Calculated properties

Within DFT-r2SCAN, Ba2SrFe2O6 (space group I4/mmm) is found to have a mean local plus induced spin moment per Fe atom of 4.71 μ_B.
Zr2Al (space group I4/mcm, tetragonal) was studied in DFT-r2SCAN, where its V/N equals 21.0 Å^3/atom.
V2Cr2C3 (space group Cmcm, orthorhombic) was studied in DFT-r2SCAN, where its E_hull (compound itself excluded from the hull) equals 94 meV per atom, its E_coh per atom equals 5.85 eV/atom and its electronic DOS g(EF) equals 0.51 per eV per atom.
Within revM11, Ca2MgAsSb (space group Cmc21, orthorhombic) is found to have a calculated smallest direct gap of 6.333 eV.
Within DFT-r2SCAN, KGd2NbO6 (space group C2/m, monoclinic) is found to have a V/N of 14.4 Å^3/atom.
Within PET-OMAD-S (machine-learned potential), Zn3TaVO8 (space group Cmc21, orthorhombic) is found to have a VRH shear modulus G of 43.56 GPa, an aggregate Young's modulus Y (VRH) of 115.8 GPa, a highest Γ-point phonon frequency of the simulation cell of 868.5 cm-1, an energy of mixing ΔE_mix (reference states: Zn3V2O8 and Zn3Ta2O8, both in space group Cmce) of 1.247 meV per atom, a ν (Hill average) of 0.329 and a longitudinal wave velocity of the polycrystalline aggregate of 5.289 km/s.
RbSr2NpO6 (space group P21/c, monoclinic) was studied in r2SCAN + SOC, where its VB spin splitting equals 0.00 meV, its valence-band spin-splitting coefficient α equals 0.00 eV Å, its conduction-electron spin splitting equals 0.00 meV and its coefficient α of the linear-in-k spin splitting in the conduction band equals 0.00 eV Å.
Within DFT-r2SCAN, ScWMn4 (space group F-43m, cubic) is found to have an unscreened free-carrier plasma energy ħω_p of 1.88 eV, a first (lowest) plasmon energy of 16.47 eV, a fraction of incident sunlight absorbed by an opaque specimen of 43 %, a VLT (10 nm film) of 18 % and an average imaginary part of the interband relative permittivity (800–2500 nm) of 40.
The (011) surface of sodium triniobate (space group Ibam, orthorhombic) (top layer O, then O and 2 O) was studied in DFT-r2SCAN, where its surface energy per unit area equals 0.91 J/m2.
ZrCrPt6 (space group P4/mmm, tetragonal) was studied in DFT-r2SCAN, where its N(EF) with SOC equals 0.90 per eV per atom and its cohesive energy including spin-orbit coupling equals 5.69 eV/atom.
Within DFT-PBEsol, Ti2TaW5 (space group C2/m, monoclinic) is found to have a density of electronic states g(E) within roughly 0.2 eV on either side of the Fermi level of 0.946 states/eV per atom.
C16H10I2O2 (space group C2/c, monoclinic) was studied in r2SCAN+rVV10, where its CBM effective mass equals 1.50 m_0.
VNi (space group P4/mmm) was studied in DFT-PBEsol, where its lowest optical-branch frequency at the BZ center (negative for an imaginary mode) equals 205.5 cm-1.
Ti2VC3 (space group P-3m1) was studied in WC, where its ΔEf equals -0.78 eV/atom.
ZrTa2N (space group P4/nmm, tetragonal) was studied in DFT-r2SCAN, where its elastic constant C11 equals 280 GPa, its elastic constant C12 equals 185 GPa, its elastic constant C13 equals 167 GPa, its elastic constant C33 equals 353 GPa, its elastic constant C44 equals 87.3 GPa and its elastic constant C66 equals 117 GPa.
Ba2Au3Zn (space group Fmmm) was studied in DFT-r2SCAN, where its CIELAB lightness L* equals 77, its CIE a* equals -3, its b* coordinate in CIELAB colour space equals 6 and its C* (CIELAB color) equals 7.
Sc4IrAu3 (space group P4/mmm) was studied in DFT-r2SCAN, where its V/N equals 18.6 Å^3/atom.
Within DFT-r2SCAN, TiCo3Al2 (space group P4/mmm, tetragonal) is found to have a V/N of 12.0 Å^3/atom.
ordered Ga0.25Al0.75As (space group P-43m, cubic) was studied in DFT-r2SCAN, where its lowest optical-branch frequency at the BZ center (negative for an imaginary mode) equals 88.93 cm-1, its lattice thermal conductivity (κxx + κyy + κzz)/3 at 300 K equals 49.16 W/(m K) and its orientation-averaged phonon thermal conductivity at 300 K for isotopically pure material equals 49.96 W/(m K).
Within r2SCAN with HSE06 band edges, a Se_Ga center in Ga2GeSe (space group I-42d, tetragonal) is found to have a no-phonon line energy for electron trapping by the defect in charge state 0 of 0.68 eV, a Franck–Condon shift for electron capture at charge 0 of 0.18 eV, an average phonon energy for electron capture in charge state 0 of 19 meV, a Huang–Rhys factor (lower bound) for electron capture in the 0 charge state of 9.6, a classical barrier for nonradiative electron capture in the 0 charge state of 0.34 eV and a free-to-bound emission peak (radiative electron capture, initial q = 0) of 0.49 eV.
Within DFT-HSE06, La4Hf3O12 (space group P-1, triclinic) is found to have a calculated lowest direct bandgap of 5.38 eV, a calculated Eg^SOC of 5.26 eV and a calculated direct band gap with SOC of 5.37 eV.
Within DFT-HSE06, C10H13NaO9 (space group P-1, triclinic) is found to have a calculated E_gap of 6.69 eV.
Ca6CrN5 (space group P63/mcm, hexagonal) was studied in DFT-r2SCAN, where its 3d orbital population per Cr atom (occupied states) equals 4.7, its DOS-weighted average of E − E_VBM over occupied Cr 3d states equals -2.92 eV, its 2p orbital population per N atom (occupied states) equals 4.7 and its DOS-weighted average of E − E_VBM over occupied N 2p states equals -2.74 eV.
Within r2SCAN+rVV10, harmonic, SrPtGe (space group P213, cubic) is found to have a lowest r2SCAN vibrational frequency among modes that double the unit cell (negative for an imaginary mode) of 39 cm-1, a highest zone-centre mode frequency from r²SCAN, neglecting LO–TO splitting of 257 cm-1, a lowest optical phonon frequency ω_opt(Γ) in r2SCAN (< 0 if imaginary) of 46 cm-1, a first moment of the normalized r2SCAN phonon density of states of 130 cm-1, a zero-point energy (r2SCAN) of 24.2 meV per atom and a first phonon bandgap edge ratio f_upper/f_lower from vdW-corrected r2SCAN (1 when no gap exists) of 1.63.
Within DFT-r2SCAN, wurtz-stannite Cu2HgSiS4 (remark: signs depend on the cell's orientation) is found to have a purely electronic Pockels coefficient r33 of 1.67 pm/V, a purely electronic Pockels coefficient r51 of -1.28 pm/V, a purely electronic Pockels coefficient r13 of -1.33 pm/V, a purely electronic Pockels coefficient r23 of -0.06 pm/V and a purely electronic Pockels coefficient r42 of -0.05 pm/V.
Within r2SCAN+D4, Al4CN2O (space group I-42m, tetragonal) is found to have a calculated width of the largest electronic gap close to EF of 2.475 eV and a calculated gap between the highest occupied and lowest unoccupied levels of 2.475 eV.
thallous thiocyanate (space group Pbcm, orthorhombic) was studied in DFT-r2SCAN, where its electron–LO-phonon coupling constant αe equals 3.42, its polaron binding energy E_pol (electron) equals 63 meV, its effective mass of the electron polaron equals 0.98 m_0, its Fröhlich α (holes) equals 4.33, its polaron binding energy Ep (holes) equals 81 meV and its h⁺ polaron eff. mass equals 2.0 m_0.
Hole transport in ordered ZnTe0.5S0.5 (space group P-4m2, tetragonal) was studied in r2SCAN + SOC, where its Seebeck coefficient at 900 K and a carrier concentration of 1e+18 cm⁻³ equals 632 μV K⁻¹, its Seebeck coefficient at 900 K and a carrier concentration of 1e+19 cm⁻³ equals 438 μV K⁻¹, its Seebeck coefficient at 900 K and a carrier concentration of 1e+20 cm⁻³ equals 267 μV K⁻¹ and its Seebeck coefficient at 900 K and a carrier concentration of 1e+21 cm⁻³ equals 148 μV K⁻¹.
Within r2SCAN+rVV10, P63/mmc V2AlC(0001) on Pm-3m Sr3BiN(110) is found to have a shortest distance across the interface of 2.84 Å.
A Li_i center in NiAs-type magnesium telluride (in the growth regime where the defect forms most readily) was studied in r2SCAN+rVV10 with HSE06 band edges, where its formation energy for EF in the middle of the band gap equals 0.08 eV.
Within DFT-r2SCAN, YInH6 (space group R-3m, rhombohedral) is found to have a V/N of 9.7 Å^3/atom.
Within DFT-r2SCAN, HfCu2Al5 (space group I4/mmm, tetragonal) is found to have an unscreened free-carrier plasma energy ħω_p of 5.50 eV, a lowest unscreened intraband plasma energy over electric-field directions of 3.89 eV, a first (lowest) plasmon energy of 16.83 eV, a fraction of incident sunlight absorbed by an opaque specimen of 37 %, a VLT (10 nm film) of 15 % and a hyperbolic window width of 0.18 eV.